We ran DFT-r2SCAN on Tm2Co7B3 [P6/mmm] and found that its net moment without 4f moments is 5.69 μB per formula unit and its magnetisation without 4f moments is 0.49 T.

We ran r²SCAN+U on terbium iron borate [P3121] and found that its net moment without 4f moments is 0.00 μB per formula unit.